DFT results

We ran DFT (PBE) on AlO$_6$Sm$_2$Ti in P4/mmm, tetragonal and found that its volume of the conventional unit cell (Z = 1) is 114.4 Å³.